Simulation summary

According to r²SCAN+rVV10, NaAu (#194) has a magnetic moment of 0.00 μB/formula unit.
At the r²SCAN level, Li3H (#166) shows a net moment of 0.00 μB/formula unit.
At the optPBE-vdW level, Pu2Ni2Sn (#127) (remark: not the ground state) shows a net moment of 10.20 μB/formula unit.
According to r²SCAN, TmCoGa5 (#123) (remark: 4f moments left out) has a M_tot of 0.00 μB per formula unit.
At the BLYP level, MoCo2 (#227) (remark: another spin order may be lower) shows a magnetic moment of 1.23 μB/formula unit.
According to r²SCAN, Fe3Rh2 (#123) has a total spin moment per formula unit of 11.67 μB.
According to rev-vdW-DF2, Sn2V2SSe7 (#156) (remark: another spin order may be lower) has a net magnetic moment of 0.69 μB per formula unit.
At the r²SCAN level, LaNpO5 (#15) shows a magnetic moment of 0.00 μB per formula unit.